Simulation summary

At the hybrid HSE06, Reuss's bound at 300 K level, CuInSnSe4 in No. 74 shows a Reuss bulk modulus at 300 K by HSE06 of 57.7 GPa.